Computed values

Formula & Space group & Case & Functional & Remark & Electronic heat capacity coefficient γ [mJ/(mol K²)] \\
\hline
InNi4 & Immm & - & PBEsol+DMFT & - & 47.030 \\
VCo & Pm-3m, no. 221 & - & PBEsol+DMFT & - & 25.90 \\
ScFeSi & I4/mmm & - & PBEsol+DMFT & - & 5.787 \\
Ti$_5$Si & P-62m, no. 189 & at 5 GPa & PBEsol+DMFT & - & 17.016 \\
YPd$_2$Si & P6$_3$/mmc, no. 194 & (10-10) face, t$_{film}$ = 7.3 Å & PBEsol+DMFT & - & 6.432 \\
CoMn$_7$ & Fm-3m, no. 225 & - & PBEsol+DMFT & not the ground state & 54.288 \\
VIr$_2$Zn & P4/mmm, no. 123 & ε$_{biax}$ = -1% in the (001) plane & PBEsol+DMFT & - & 9.040 \\
IrNiSi$_2$ & Pmc2$_1$, no. 26 & - & PBEsol+DMFT & - & 3.160 \\
Hf$_2$CrB$_6$ & P6/mmm, no. 191 & (10-10) face, t$_{film}$ = 4.6 Å & PBEsol+DMFT & - & 56.178 \\
Fe$_2$PtMn$_3$Ni$_2$ & R3m, no. 160 & - & PBEsol+DMFT & - & 65.496 \\
Hf$_4$MoC$_2$N$_3$ & I4mm, no. 107 & - & PBEsol+DMFT & - & 9.16 \\
Ba$_2$SrRuO$_6$ & I4/m, no. 87 & ε$_{biax}$ = -0.5% in the (001) plane & PBEsol+DMFT & not the ground state & 65.08 \\